Simulation summary

Task: estimate the r2SCAN shifted to the HSE06 gap with spin–orbit coupling result for Tl2PbHgO2 (P21/m).
Answer: refractive index at 589 nm (at 4° from a) 3.42, refractive index at 589 nm (along b) 3.61 and refractive index at 589 nm (nearly perpendicular to the ab plane) 3.84

Task: estimate the r2SCAN+U result for CaFe3O5 (Cmcm) (at 300 K).
Answer: lattice thermal conductivity (a) 7.4 W/(m K), lattice thermal conductivity (b) 5.3 W/(m K) and lattice thermal conductivity (c) 4.6 W/(m K)

Task: estimate the SevenNet-l3i5 (machine-learned potential) result for LaGaOTe2 (Pca21).
Answer: lowest optical phonon at the zone centre (negative if imaginary) 27.17 cm⁻¹

Task: estimate the BLYP result for Si substituting for C (next to 1 Al and 3 W) in WAlC2 (P3m1) (1 in 18) (remark: doubtful: it includes the strain energy of another functional's geometry).
Answer: substitution energy 1.46 eV

Task: estimate the PET-OMAD-S (machine-learned potential) result for AlGeSb (R-3m) (remark: metallic, and in good metals electrons carry most of the heat; the lattice part leaves out scattering by electrons, so may be too high).
Answer: lowest optical phonon at the zone centre (negative if imaginary) 42.17 cm⁻¹, mean lattice thermal conductivity at 300 K 14.06 W/(m K), lattice thermal conductivity across the c axis at 300 K 14.52 W/(m K), lattice thermal conductivity along the c axis at 300 K 13.14 W/(m K) and mean lattice thermal conductivity at 300 K with a single isotope of each element 14.50 W/(m K)

Task: estimate the r2SCAN meta-GGA result for YRu(BO3)2 (R-3).
Answer: density 4.85 g/cm³, energy above competing phases 77 meV/atom and cohesive energy 6.50 eV/atom

Task: estimate the r2SCAN+rVV10 result for TlHfH2Cl8 (C2/m).
Answer: states at the Fermi level per eV per atom of its element (Tl 6s) 0.69, states at the Fermi level per eV per atom of its element (Tl 6p) 0.009, states at the Fermi level per eV per atom of its element (Hf 5d) 0.10, states at the Fermi level per eV per atom of its element (H 1s) 0.00 and states at the Fermi level per eV per atom of its element (Cl 3p) 0.096

Task: estimate the r2SCAN meta-GGA result for Y7ScO12 (C2/c).
Answer: highest phonon frequency 630 cm-1, highest longitudinal phonon frequency at gamma 630 cm-1, mean phonon frequency 326 cm-1, Debye temperature of the mean phonon frequency 625 K, widest phonon gap 27 cm-1 and zero point energy 60.6 meV/atom

Task: estimate the HSE06 with spin–orbit coupling result for mobile holes (h⁺) in Ga2Te2S (Imm2).
Answer: Seebeck coefficient at 300 K (doping 1e+18 per cm³) 433 μV/K, Seebeck coefficient at 300 K (doping 1e+19 per cm³) 250 μV/K, Seebeck coefficient at 300 K (doping 1e+20 per cm³) 128 μV/K and Seebeck coefficient at 300 K (doping 1e+21 per cm³) 53 μV/K

Q: What does r2SCAN meta-GGA give for Dy5Ge3B (P63/mcm)?
A: The field gradient Vzz (Ge) is 8.60 ×10²¹ V/m², the field gradient's asymmetry (Ge) is 0.28, the quadrupole coupling size (Ge) is 40.8 MHz, the highest NQR line (Ge) is 6.75 MHz, the field gradient Vzz (B) is 0.59 ×10²¹ V/m² and the field gradient's asymmetry (B) is 0.00.

Task: estimate the r2SCAN meta-GGA result for B11 TiAu (P4/nmm).
Answer: resistivity at 300 K 16.0 μΩ cm

Task: estimate the r2SCAN meta-GGA result for BaAgGa (P213).
Answer: absorption of a small sphere in water (400 to 700 nm) 21 μm²/μm³ and absorption of a small sphere in water (700 to 1350 nm) 5.2 μm²/μm³

Task: estimate the r2SCAN+U result for NiFeGaO4 (Imma).
Answer: electron mass (along a) 4.8 m_e, electron mass (along c) 7.1 m_e and electron mass (along b) 11 m_e

Task: estimate the AM05 result for thortveitite (scandium pyrosilicate) (at 6 GPa).
Answer: theoretical smallest direct gap 4.668 eV

Q: What does r2SCAN meta-GGA give for BiOsSe (P21/c)?
A: The volume is 21.4 Å³ per atom.

Q: What does r2SCAN meta-GGA give for Y2PtAg (Pmc21)?
A: The theoretical band gap is 0.00 eV.

Q: What does HSE06 hybrid DFT give for RbTlCdSe3 (Cmcm)?
A: The theoretical band gap is 0.66 eV.

Task: estimate the r2SCAN meta-GGA result for Fr2AmO4 (I4/mmm).
Answer: electron mass (in the ab plane) 2.8 m_e

Q: What does r2SCAN with spin–orbit coupling give for Zr3Co2Rh (P4/mmm)?
A: The orbital moments (spins along c, Co) is 0.052 μB, the orbital moments (spins along c, Rh) is 0.001 μB, the orbital moments (spins along a, Co) is 0.052 μB and the orbital moments (spins along a, Rh) is 0.007 μB.

Q: What does HSE06+BSE give for Na2ZrO3 (C2/c) (on the lattice of Na2TiO3)?
A: The binding energy of the lowest direct exciton is 1.251 eV, the energy of the lowest bright exciton is 4.346 eV and the refractive index at 589 nm with excitons is 1.834.
As measured, unstrained Na2ZrO3 (C2/c) has a refractive index of 1.8 (at 589 nm, greatest principal value).

Q: What does r2SCAN with spin–orbit coupling give for LaCoSb (Cmcm)?
A: The magnetic anisotropy constant is 0.68 MJ/m³ and the magnetic anisotropy energy is 0.31 meV per magnetic atom.

Task: estimate the PET-OMAD-S (machine-learned potential) result for CaSnSe2 (R-3m) (remark: without LO-TO splitting).
Answer: top optical phonon 202 cm⁻¹

Task: estimate the r2SCAN meta-GGA result for Tl2Hg3Te4 (C2/c).
Answer: energy of formation -0.26 eV per atom

Task: estimate the r2SCAN meta-GGA result for AgIrO3 (P-1).
Answer: largest spin moment within a sphere 0.57 μB